GaB3N3P (Cm, monoclinic)
functional: PBE+D3(BJ)
cell volume: 182.7 Å³
number of formula units Z: 2
volume per atom: 11.42 Å³